DFT results

compound	space group	functional	static birefringence Δn (IPA)	static refractive index in the independent-particle approximation
magnesium germanium diphosphide	P4̄m2	r²SCAN with independent particles and r²SCAN's gap, at long wavelengths	0.039	3.06
1T-ZrSe2	P-3m1	r²SCAN with independent particles and r²SCAN's gap, at long wavelengths	0.662	3.28